| Compound | Symmetry | Functional | Remark | Result |
|---|---|---|---|---|
| CrGa intermetallic | Pm-3m | PBEsol | - | volume of the conventional unit cell (2 atoms) 27.28 Å³ |
| cesium palladium chloride (Cs2PdCl4) | P4/mmm | PBEsol | - | unit cell volume 249.9 Å³; number of atoms in the cell 7 |
| cesium iron molybdenum oxide (CsFeMoO5) | Pnma | r2SCAN | - | cell volume V 676.2 Å³; number of formula units Z 4; volume per atom 21.13 Å³ |
| MoAu2 intermetallic | Fd-3m | r²SCAN-L | - | unit cell volume 428.5 Å³; number of formula units Z 8 |
| ZrCr4Co intermetallic | P4/mmm | r²SCAN+rVV10 | doubtful: the run may have ended in a false, metastable or unconverged electronic or spin state | conventional cell volume 86.19 Å³; number of atoms in the cell 6 |
| YTeS | Cm | r2SCAN | - | unit-cell volume 348.5 Å³; number of atoms in the cell 12 |
| Ti2CoCu intermetallic | P2_1/m | EAM (force field) | - | unit cell volume (8 atoms) 116.2 Å³ |
| CsKSr2Bi2 | P4mm | PET-OMat-S (machine-learned potential) | - | unit cell volume 296.3 Å³; number of atoms in the cell 6 |